r2SCAN run on trigonal CsSiC3 [P-3m1, No. 164] finished: total spin moment = 0.00 μB per formula unit